Crystal  Symmetry  Theory  Result
PHSF2  P2_1/c, monoclinic  r2SCAN+rVV10  single-crystal elastic constant C11 19.7 GPa; single-crystal elastic constant C12 7.4 GPa; single-crystal elastic constant C13 7.6 GPa; single-crystal elastic constant C22 19.2 GPa; single-crystal elastic constant C23 2.6 GPa; single-crystal elastic constant C33 17.7 GPa
NiSiSe3  C2/m, monoclinic  r2SCAN+rVV10  single-crystal elastic constant C46 3.4 GPa
Y3RhIn5  P-62m, hexagonal  r²SCAN  single-crystal elastic constant C11 132 GPa; single-crystal elastic constant C12 47.5 GPa; single-crystal elastic constant C13 52.0 GPa; single-crystal elastic constant C33 124 GPa; single-crystal elastic constant C44 60.3 GPa
C3H3CuN2  P2_1/c, monoclinic  r2SCAN+rVV10  single-crystal elastic constant C46 -5.5 GPa
Mg2Rh4Ga3  C2/m, monoclinic  r²SCAN  single-crystal elastic constant C46 5.3 GPa
mullite-type Bi2Fe2Ga2O9  -  r2SCAN+U  single-crystal elastic constant C44 62.5 GPa; single-crystal elastic constant C55 42.0 GPa; single-crystal elastic constant C66 75.9 GPa
AgMgCrF6  P-31c, trigonal  r2SCAN+U  single-crystal elastic constant C11 113 GPa; single-crystal elastic constant C12 62.4 GPa; single-crystal elastic constant C13 41.4 GPa; single-crystal elastic constant C33 53.2 GPa; single-crystal elastic constant C44 15.8 GPa; single-crystal elastic constant C15 5.7 GPa
YPdSn  P-62m, hexagonal  r²SCAN  single-crystal elastic constant C11 135 GPa; single-crystal elastic constant C12 65.4 GPa; single-crystal elastic constant C13 84.4 GPa; single-crystal elastic constant C33 149 GPa; single-crystal elastic constant C44 52.3 GPa
Sc2NiGe3  Cm, monoclinic  r²SCAN  single-crystal elastic constant C46 -28.8 GPa
SrLaCuGe3  Fmmm, orthorhombic  r²SCAN  single-crystal elastic constant C44 44.1 GPa; single-crystal elastic constant C55 53.6 GPa; single-crystal elastic constant C66 47.7 GPa
Pt4GaSn  P4/mmm, tetragonal  r²SCAN  single-crystal elastic constant C11 212 GPa; single-crystal elastic constant C12 189 GPa; single-crystal elastic constant C13 151 GPa; single-crystal elastic constant C33 195 GPa; single-crystal elastic constant C44 44.0 GPa; single-crystal elastic constant C66 112 GPa
NiNbO4  I4_1md, tetragonal  r2SCAN+U  single-crystal elastic constant C11 350 GPa; single-crystal elastic constant C12 25.0 GPa; single-crystal elastic constant C13 137 GPa; single-crystal elastic constant C33 378 GPa; single-crystal elastic constant C44 95.1 GPa; single-crystal elastic constant C66 33.5 GPa
Mg2MnNbO6  P1, triclinic  r2SCAN+U  single-crystal elastic constant C45 -2.3 GPa; single-crystal elastic constant C46 -1.2 GPa; single-crystal elastic constant C56 -2.6 GPa
RbGe3TaO9  P-6c2  r²SCAN  single-crystal elastic constant C11 118 GPa; single-crystal elastic constant C12 27.2 GPa; single-crystal elastic constant C13 54.9 GPa; single-crystal elastic constant C33 170 GPa; single-crystal elastic constant C44 33.1 GPa
Ca3Al2Si2  Immm  r²SCAN  single-crystal elastic constant C44 29.3 GPa; single-crystal elastic constant C55 40.8 GPa; single-crystal elastic constant C66 38.3 GPa
La3Se4  I-43d, cubic  r2SCAN+rVV10  single-crystal elastic constant C11 110 GPa; single-crystal elastic constant C12 53.5 GPa; single-crystal elastic constant C44 27.1 GPa
Ni5InAl4  P4/mmm  r²SCAN  single-crystal elastic constant C11 216 GPa; single-crystal elastic constant C12 141 GPa; single-crystal elastic constant C13 142 GPa; single-crystal elastic constant C33 215 GPa; single-crystal elastic constant C44 108 GPa; single-crystal elastic constant C66 115 GPa
Ca2Zn4AlSi3  P-4m2  r²SCAN  single-crystal elastic constant C11 126 GPa; single-crystal elastic constant C12 53.5 GPa; single-crystal elastic constant C13 36.2 GPa; single-crystal elastic constant C33 171 GPa; single-crystal elastic constant C44 43.5 GPa; single-crystal elastic constant C66 41.9 GPa
Y3HfZr2N6  C2/m, monoclinic  r²SCAN  single-crystal elastic constant C44 168 GPa; single-crystal elastic constant C55 167 GPa; single-crystal elastic constant C66 156 GPa; single-crystal elastic constant C15 -14.4 GPa; single-crystal elastic constant C25 14.6 GPa; single-crystal elastic constant C35 0.5 GPa
ScW3B4  Pmm2, orthorhombic  r²SCAN  single-crystal elastic constant C44 233 GPa; single-crystal elastic constant C55 219 GPa; single-crystal elastic constant C66 250 GPa
ZrTa2B4  Immm, orthorhombic  r²SCAN  single-crystal elastic constant C44 257 GPa; single-crystal elastic constant C55 220 GPa; single-crystal elastic constant C66 274 GPa
Bi2NiTiO6  P21/c  r2SCAN+U  single-crystal elastic constant C44 91.7 GPa; single-crystal elastic constant C55 77.5 GPa; single-crystal elastic constant C66 65.7 GPa; single-crystal elastic constant C15 -0.6 GPa; single-crystal elastic constant C25 -1.2 GPa; single-crystal elastic constant C35 5.2 GPa
BaMnFeF7  P2_1/c, monoclinic  r2SCAN+U  single-crystal elastic constant C11 77.4 GPa; single-crystal elastic constant C12 43.1 GPa; single-crystal elastic constant C13 44.2 GPa; single-crystal elastic constant C22 122 GPa; single-crystal elastic constant C23 43.5 GPa; single-crystal elastic constant C33 79.0 GPa
Rb2(O2)Br  C2/m  r2SCAN+rVV10  single-crystal elastic constant C44 9.8 GPa; single-crystal elastic constant C55 14.3 GPa; single-crystal elastic constant C66 5.9 GPa; single-crystal elastic constant C15 -3.0 GPa; single-crystal elastic constant C25 3.3 GPa; single-crystal elastic constant C35 0.8 GPa